Calculated properties

| compound | symmetry | method | remark | magnetic moment [μB/formula unit] |
|---|---|---|---|---|
| cubic SrRuO3 | Pm-3m | WC | - | 1.41 |
| CoRhNiAl3 | P3m1 | PBE | another spin order may be lower | 0.52 |
| GdIn2O4 | P31m | r2SCAN | the magnetic order is undecided | 2.33 |
| Y2BC2 | I4/mmm | PBEsol | - | 0.00 |
| BaBe2N2 | I4/mmm | r2SCAN+rVV10 | - | 0.00 |
| Ni3Pt | Imm2 | PBEsol | - | 2.27 |
| NiIn3O6 | Ibca | r2SCAN+U | - | 1.0 |
| Mn3Co2Ni | P-3m1 | LDA | - | 11.83 |
| Ba8Ca3Nb5O24 | I4/mmm | r2SCAN | - | 1.00 |
| Nd2BiO2 | I4/mmm | PBEsol | 4f moments left out | 0.00 |
| Ba3MnN3 | P63/m | r2SCAN | doubtful; other calculations of this phase find no net moment | 1.94 |
| CrNbS4 | Cmmm | LDA | another spin order may be lower | 1.99 |